Calculations on a free-standing 2D crystal of Sn₃S₄Se₂ with LDA yield an ionization potential of 6.41 eV.